Q: What does r²SCAN+U give for niobium vanadium oxide (NbV3O8) (Cm)?
A: The shortest V–O bond length is 1.64 Å and the shortest Nb–O bond length is 1.80 Å.

Q: What does DFT (r2SCAN) give for intermetallic Sc8RhIn3 (P63mc)?
A: The shortest Sc–Rh bond length is 2.60 Å and the shortest Sc–In bond length is 2.90 Å.